DFT results

Compound  Space group  Case  Theory  Remark  Result
Ag2PtF6  R-3  holes  HSE06+SOC  The holes are so heavy that they may hop rather than move in bands, which the calculation assumes  Seebeck coefficient at 300 K (doping 1e+18 per cm³) 842 μV/K; Seebeck coefficient at 300 K (doping 1e+19 per cm³) 644 μV/K; Seebeck coefficient at 300 K (doping 1e+20 per cm³) 445 μV/K; Seebeck coefficient at 300 K (doping 1e+21 per cm³) 246 μV/K
C5H7O2Tl  Iba2  holes  r2SCAN+SOC  The holes are so heavy that they may hop rather than move in bands, which the calculation assumes  Seebeck coefficient at 300 K (doping 1e+18 per cm³) 766 μV/K; Seebeck coefficient at 300 K (doping 1e+19 per cm³) 568 μV/K; Seebeck coefficient at 300 K (doping 1e+20 per cm³) 369 μV/K; Seebeck coefficient at 300 K (doping 1e+21 per cm³) 172 μV/K
monoclinic Ag2 Ba1 Ge1 S3 Se1  Cm  p-type transport  HSE06+SOC  -  Seebeck coefficient at 300 K (doping 1e+18 per cm³) 407 μV/K; Seebeck coefficient at 300 K (doping 1e+19 per cm³) 216 μV/K; Seebeck coefficient at 300 K (doping 1e+20 per cm³) 72 μV/K; Seebeck coefficient at 300 K (doping 1e+21 per cm³) 32 μV/K
monoclinic Au2P3 (gold phosphide)  C2/m  electron carriers  HSE06+SOC  -  Seebeck coefficient at 300 K (doping 1e+18 per cm³) -18 μV/K; Seebeck coefficient at 300 K (doping 1e+19 per cm³) -45 μV/K; Seebeck coefficient at 300 K (doping 1e+20 per cm³) -26 μV/K
Dion–Jacobson CsNdTa2O7  P4/mmm  p-type transport  r2SCAN+SOC  -  Seebeck coefficient at 300 K (doping 1e+18 per cm³) 684 μV/K; Seebeck coefficient at 300 K (doping 1e+19 per cm³) 486 μV/K; Seebeck coefficient at 300 K (doping 1e+20 per cm³) 289 μV/K; Seebeck coefficient at 300 K (doping 1e+21 per cm³) 107 μV/K
orthorhombic Rb2PbO3 (rubidium lead oxide)  Cmc2_1  electron carriers  r2SCAN+SOC  -  Seebeck coefficient at 300 K (doping 1e+18 per cm³) -404 μV/K; Seebeck coefficient at 300 K (doping 1e+19 per cm³) -214 μV/K; Seebeck coefficient at 300 K (doping 1e+20 per cm³) -70 μV/K
BaNbVO6  P3  holes  HSE06+SOC  -  Seebeck coefficient at 300 K (doping 1e+18 per cm³) 602 μV/K; Seebeck coefficient at 300 K (doping 1e+19 per cm³) 406 μV/K; Seebeck coefficient at 300 K (doping 1e+20 per cm³) 228 μV/K; Seebeck coefficient at 300 K (doping 1e+21 per cm³) 129 μV/K
hexagonal Li-Zn-Sn compound Li3Zn2Sn4  P6_3/mmc  electron carriers  HSE06+SOC  -  Seebeck coefficient at 300 K (doping 1e+21 per cm³) 6 μV/K
AgHfF5  Immm  holes  HSE06+SOC  -  Seebeck coefficient at 300 K (doping 1e+18 per cm³) 753 μV/K; Seebeck coefficient at 300 K (doping 1e+19 per cm³) 555 μV/K; Seebeck coefficient at 300 K (doping 1e+20 per cm³) 358 μV/K; Seebeck coefficient at 300 K (doping 1e+21 per cm³) 168 μV/K
monoclinic perovskite bismuth scandate  -  electron carriers  r2SCAN+SOC  -  Seebeck coefficient at 300 K (doping 1e+18 per cm³) -438 μV/K; Seebeck coefficient at 300 K (doping 1e+19 per cm³) -245 μV/K; Seebeck coefficient at 300 K (doping 1e+20 per cm³) -88 μV/K; Seebeck coefficient at 300 K (doping 1e+21 per cm³) -34 μV/K
BaGa2O4  Cc  holes  HSE06+SOC  The holes are so heavy that they may hop rather than move in bands, which the calculation assumes  Seebeck coefficient at 300 K (doping 1e+18 per cm³) 743 μV/K; Seebeck coefficient at 300 K (doping 1e+19 per cm³) 545 μV/K; Seebeck coefficient at 300 K (doping 1e+20 per cm³) 348 μV/K; Seebeck coefficient at 300 K (doping 1e+21 per cm³) 158 μV/K
La6MoO12  R-3  electrons  r2SCAN+SOC  The electrons are so heavy that they may hop rather than move in bands, which the calculation assumes  Seebeck coefficient at 300 K (doping 1e+18 per cm³) -756 μV/K; Seebeck coefficient at 300 K (doping 1e+19 per cm³) -558 μV/K; Seebeck coefficient at 300 K (doping 1e+20 per cm³) -359 μV/K; Seebeck coefficient at 300 K (doping 1e+21 per cm³) -153 μV/K
tetragonal barium calcium tungstate  I4/m  electron carriers  HSE06+SOC  -  Seebeck coefficient at 300 K (doping 1e+18 per cm³) -582 μV/K; Seebeck coefficient at 300 K (doping 1e+19 per cm³) -385 μV/K; Seebeck coefficient at 300 K (doping 1e+20 per cm³) -201 μV/K; Seebeck coefficient at 300 K (doping 1e+21 per cm³) -69 μV/K
MgAgAs-type ScAuSn  -  p-type transport  r2SCAN+SOC  The undoped crystal's own electrons and holes change the coefficient by 10 μV/K or more up to 10¹⁹ per cm³ at 300 K, up to 10²⁰ at 600 K and up to 10²⁰ at 900 K, and the second set's often at heavier doping and lower temperature too. Those values, of which some even have their sign reversed, hang on the gap, and on giving electrons and holes the same relaxation time. r2SCAN usually makes a gap too narrow. HSE06 gives these bands a gap of 0.17 eV  Seebeck coefficient at 300 K (doping 1e+18 per cm³) 4 μV/K; Seebeck coefficient at 300 K (doping 1e+19 per cm³) 158 μV/K; Seebeck coefficient at 300 K (doping 1e+20 per cm³) 118 μV/K; Seebeck coefficient at 300 K (doping 1e+21 per cm³) 31 μV/K
orthorhombic Rb2AgNbS4 (rubidium silver niobium sulfide)  Fddd  electron carriers  HSE06+SOC  -  Seebeck coefficient at 300 K (doping 1e+18 per cm³) -709 μV/K; Seebeck coefficient at 300 K (doping 1e+19 per cm³) -511 μV/K; Seebeck coefficient at 300 K (doping 1e+20 per cm³) -314 μV/K; Seebeck coefficient at 300 K (doping 1e+21 per cm³) -120 μV/K
Sr3Ga2P4  C2/c  electrons  HSE06+SOC  -  Seebeck coefficient at 300 K (doping 1e+18 per cm³) -464 μV/K; Seebeck coefficient at 300 K (doping 1e+19 per cm³) -273 μV/K; Seebeck coefficient at 300 K (doping 1e+20 per cm³) -136 μV/K; Seebeck coefficient at 300 K (doping 1e+21 per cm³) -75 μV/K
orthorhombic zirconium diiodide  Pmn2_1  electron carriers  HSE06+SOC  -  Seebeck coefficient at 300 K (doping 1e+18 per cm³) -652 μV/K; Seebeck coefficient at 300 K (doping 1e+19 per cm³) -454 μV/K; Seebeck coefficient at 300 K (doping 1e+20 per cm³) -258 μV/K; Seebeck coefficient at 300 K (doping 1e+21 per cm³) -87 μV/K
rhombohedral Al1 Nb3 O24 P6  R3  p-type transport  HSE06+SOC  The holes are so heavy that they may hop rather than move in bands, which the calculation assumes  Seebeck coefficient at 300 K (doping 1e+18 per cm³) 720 μV/K; Seebeck coefficient at 300 K (doping 1e+19 per cm³) 522 μV/K; Seebeck coefficient at 300 K (doping 1e+20 per cm³) 328 μV/K; Seebeck coefficient at 300 K (doping 1e+21 per cm³) 155 μV/K
In4GeS4  Pa-3  holes  r2SCAN+SOC  -  Seebeck coefficient at 300 K (doping 1e+18 per cm³) 567 μV/K; Seebeck coefficient at 300 K (doping 1e+19 per cm³) 371 μV/K; Seebeck coefficient at 300 K (doping 1e+20 per cm³) 188 μV/K
orthorhombic ruthenium tetracarbonyl  Ibam  electron carriers  r2SCAN+SOC  -  Seebeck coefficient at 300 K (doping 1e+18 per cm³) -770 μV/K; Seebeck coefficient at 300 K (doping 1e+19 per cm³) -572 μV/K; Seebeck coefficient at 300 K (doping 1e+20 per cm³) -374 μV/K; Seebeck coefficient at 300 K (doping 1e+21 per cm³) -181 μV/K
trigonal As4 Se7 Sn1  P-3m1  p-type transport  r2SCAN+SOC  The undoped crystal's own electrons and holes change the coefficient by 10 μV/K or more up to 10¹⁸ per cm³ at 300 K, up to 10¹⁹ at 600 K and up to 10²⁰ at 900 K, and the second set's often at heavier doping and lower temperature too. Those values, of which some even have their sign reversed, hang on the gap, and on giving electrons and holes the same relaxation time. r2SCAN usually makes a gap too narrow. HSE06 gives these bands a gap of 0.42 eV  Seebeck coefficient at 300 K (doping 1e+18 per cm³) 552 μV/K; Seebeck coefficient at 300 K (doping 1e+19 per cm³) 366 μV/K; Seebeck coefficient at 300 K (doping 1e+20 per cm³) 171 μV/K
Ti3Sn7O20  Cmmm  holes  HSE06+SOC  -  Seebeck coefficient at 300 K (doping 1e+18 per cm³) 543 μV/K; Seebeck coefficient at 300 K (doping 1e+19 per cm³) 346 μV/K; Seebeck coefficient at 300 K (doping 1e+20 per cm³) 161 μV/K; Seebeck coefficient at 300 K (doping 1e+21 per cm³) 53 μV/K
epsilon-bismuth(III) oxide  Pccn  p-type transport  HSE06+SOC  -  Seebeck coefficient at 300 K (doping 1e+18 per cm³) 525 μV/K; Seebeck coefficient at 300 K (doping 1e+19 per cm³) 329 μV/K; Seebeck coefficient at 300 K (doping 1e+20 per cm³) 151 μV/K; Seebeck coefficient at 300 K (doping 1e+21 per cm³) 70 μV/K
orthorhombic Sr2LaGaO5 (strontium lanthanum gallium oxide)  Fmmm  p-type transport  r2SCAN+SOC  -  Seebeck coefficient at 300 K (doping 1e+18 per cm³) 600 μV/K; Seebeck coefficient at 300 K (doping 1e+19 per cm³) 403 μV/K; Seebeck coefficient at 300 K (doping 1e+20 per cm³) 216 μV/K; Seebeck coefficient at 300 K (doping 1e+21 per cm³) 77 μV/K